Computed values

r²SCAN run on Ca4GeSe5 (space group I4) (remark: signs depend on the cell's orientation) finished: second-order nonlinear coefficient d33 = 41.5 pm/V, second-order nonlinear coefficient d31 = 7.20 pm/V
r2SCAN+rVV10 run on Ti(0001) on Ti2N(110) (anti-rutile structure) finished: work of separation W_sep = 4.40 J/m^2, work of adhesion (capped at twice the metal surface energy) = 4.40 J/m^2, θ_c = 33.8 deg, interface distance d_int = 1.52 Å
r²SCAN run on IrBa3NaO6 (space group R-3c, No. 167) finished: E above hull = 0.0 meV per atom, E_coh = 5.10 eV atom⁻¹, density = 6.80 g/cm³, E_form (SOC) = -2.260 eV atom⁻¹
r2SCAN+rVV10 run on C14H9O10S2Yb (space group P-1, No. 2) finished: absolute value of the spin moment μ_S at the Yb site (SOC included) = 0.88 μB
r2SCAN+rVV10 run on Sn2GaMnS5 (space group Cmc21, No. 36) finished: E_form = -0.68 eV atom⁻¹
r²SCAN run on AlMg2Ge (space group P21/m, No. 11) finished: real part of the dielectric constant at a wavelength of 633 nm = 1.8, absorptive part ε_2 of the complex permittivity for 633 nm light = 44
r2SCAN+rVV10 run on SnCdSCl2 (space group Cmcm, No. 63) finished: E above hull = 0.0 meV per atom, E_coh = 3.17 eV atom⁻¹, density = 4.50 g/cm³, E_form (SOC) = -1.068 eV atom⁻¹ [measured: SnCdSCl2 (orthorhombic): density = 4.491 g/cm³ (calculated from X-ray cell)]
r²SCAN run on AgKRb2F6 (space group I4/m, No. 87) finished: electron occupation of the 4p subshell per rubidium atom = 6.0, centre of gravity of the occupied Rb 4p states with respect to the top of the valence band = -8.16 eV, electron occupation of the 3p subshell per potassium atom = 6.0, centre of gravity of the occupied K 3p states with respect to the top of the valence band = -10.39 eV, electron occupation of the 4d subshell per silver atom = 8.9, centre of gravity of the occupied Ag 4d states with respect to the top of the valence band = -3.49 eV
HSE run on BeMg2P2 (space group P3m1, No. 156) finished: theoretical band gap E_g = 1.46 eV
HSE run on barium aluminum niobate (Ba2AlNbO6) (space group Fm-3m, No. 225) (remark: without LO-TO splitting) finished: highest-frequency Γ mode without LO–TO splitting = 781 1/cm
GGA-PBEsol run on Al4PAsSb2 (space group Cm, No. 8), +3% uniaxial strain along [001] finished: conduction-band effective mass = 0.33 m₀
r2SCAN+rVV10 shifted to the HSE06 gap run on CuCs3Cl5 (space group Ibam, No. 72) finished: refractive index in the long-wavelength limit = 1.67, ion-clamped dielectric constant = 2.78, index of refraction at 589 nm = 1.74, Δn(λ → ∞) = 0.034, double refraction for 589 nm light = 0.064, direct absorption edge (α = 1 μm⁻¹) = 2.34 eV
r2SCAN+rVV10 with HSE06 band edges run on sulvanite-type Cu3VTe4 (space group P-43m), V vacancy, in the growth that favours it most (remark: further charges may be stable) finished: E_f(q = +1, E_F = E_VBM) = 1.37 eV, E_f(q = 0, E_F = E_VBM) = 1.59 eV, E_f(q = -1, E_F = E_VBM) = 2.12 eV, E_f(q = -2, E_F = E_VBM) = 2.92 eV, E_f(q = -3, E_F = E_VBM) = 4.22 eV, E_f(q = -4, E_F = E_VBM) = 5.71 eV
r²SCAN run on WSc2O6 (space group P42/mnm, No. 136) finished: rigidity modulus = 94.1 GPa, Young's modulus E = 244 GPa, Poisson's ratio σ = 0.30, density = 5.82 g/cm³, bulk modulus = 199 GPa, universal anisotropy = 1.6
r2SCAN and r2SCAN+rVV10 run on GaS2 (space group P-1, No. 2) finished: largest ω_LO among the polar modes = 416 1/cm
PET-MAD-S 1.6 (machine-learned potential) run on CuAg2AsSe4 (space group I-4, No. 82) finished: lowest optical-branch frequency at the BZ center (negative for an imaginary mode) = 16.88 1/cm